DFT results

Calculations on Li on Mg's site in PbMg2O4 [Fd-3m] with r2SCAN, against HSE06's band edges yield a donor energy level below the bottom of the conduction band of 1.27 eV, an acceptor ionization energy ΔEA from the valence band edge of 0.97 eV and a deepest defect energy level (above the VBM or below the CBM, whichever is closer) of 0.97 eV.
Calculations on a vacant Be site in BeGeAsP [Cc] with r2SCAN, against HSE06's band edges yield a donor energy level below the bottom of the conduction band of 1.24 eV, an acceptor ionization energy ΔEA from the valence band edge of 0.57 eV and a deepest defect energy level (above the VBM or below the CBM, whichever is closer) of 0.57 eV.
Calculations on interstitial Co in CaLu₂O₄ [Pnma] with r2SCAN, against HSE06's band edges yield a donor energy level below the bottom of the conduction band of 1.37 eV, an acceptor ionization energy ΔEA from the valence band edge of 4.43 eV and a deepest defect energy level (above the VBM or below the CBM, whichever is closer) of 2.44 eV.
With r2SCAN, against HSE06's band edges, we obtain for interstitial H in CuGeSiP3 [Cm] a donor energy level below the bottom of the conduction band of 0.16 eV, a deepest defect energy level (above the VBM or below the CBM, whichever is closer) of 0.16 eV, an acceptor ionization energy ΔEA from the valence band edge of 0.22 eV and a formation energy of interstitial H⁺ with the Fermi level at the valence band maximum of 1.50 eV.
With r2SCAN, against HSE06's band edges, we obtain for Ga replacing Ti in Zn₂Ti₃O₈ [P6₃mc] a donor energy level below the bottom of the conduction band of 3.28 eV, an acceptor ionization energy ΔEA from the valence band edge of 0.85 eV and a deepest defect energy level (above the VBM or below the CBM, whichever is closer) of 0.85 eV.
Calculations on interstitial Be in Y₃IrO₆ [R3̄] with r2SCAN, against HSE06's band edges yield a donor energy level below the bottom of the conduction band of 2.93 eV, an acceptor ionization energy ΔEA from the valence band edge of 1.66 eV and a deepest defect energy level (above the VBM or below the CBM, whichever is closer) of 1.76 eV.
Calculations on N replacing O in cubic ZrOS with r2SCAN, against HSE06's band edges yield a donor energy level below the bottom of the conduction band of 2.63 eV, an acceptor ionization energy ΔEA from the valence band edge of 0.91 eV and a depth of the deepest N level of 0.91 eV.
Calculations on interstitial Zn in 10H-SiC [P3m1] with r2SCAN, against HSE06's band edges yield a donor energy level below the bottom of the conduction band of 0.14 eV and a deepest defect energy level (above the VBM or below the CBM, whichever is closer) of 0.38 eV.